r2SCAN meta-GGA run on tetragonal Rb2PoCl6 (space group P42/m) finished: formation energy from the elements = -1.54 eV atom⁻¹
r2SCAN meta-GGA run on Ba2FeMoO6 (space group I4/mmm) finished: formation energy from the elements = -2.57 eV atom⁻¹
DFT (PBE) run on tetragonal NbRu2Al (space group P4/mmm) finished: formation energy from the elements = -0.56 eV atom⁻¹
r2SCAN meta-GGA run on Heusler CuAuZn2 (space group Fm-3m) finished: formation energy from the elements = -0.16 eV atom⁻¹
r2SCAN+rVV10 run on orthorhombic FeTa2Se6 (space group Cmcm) finished: formation energy from the elements = -0.72 eV atom⁻¹
r2SCAN+U run on triclinic Na3MnFe2O6 (space group P-1) finished: formation energy from the elements = -1.87 eV atom⁻¹
r2SCAN meta-GGA run on hexagonal CsNiBr3 (caesium nickel bromide) (space group P63/mmc) finished: formation energy from the elements = -1.28 eV atom⁻¹
r2SCAN meta-GGA run on Nb3Ru3Sb2As (space group P3m1) finished: formation energy from the elements = -0.54 eV atom⁻¹